First-principles data

Crystal  Space group  Method  Remark  Formation enthalpy [eV/atom]
V3BC2  Cmcm  DFT-r2SCAN  -  -0.67
SnSiGe5C  Pm  PET-MAD-S 1.6 (machine-learned potential)  -  0.35
Ni2AgSb  P4/mmm  PET-OMat-S (machine-learned potential)  -  0.05
Rb2Ag2SnSe4  C222  DFT (LDA)  doubtful: it includes the strain energy of another functional's geometry  -0.54
In4N2PAs  Amm2  DFT-r2SCAN  -  -0.08
HfPt5Ga  P4/mmm  DFT-r2SCAN  -  -0.93
ordered Ba0.5Sr0.5WO4  I-4  DFT (LDA)  doubtful: it includes the strain energy of another functional's geometry  -2.97
FrAu3S2  P-3m1  r²SCAN+SOC  -  -0.55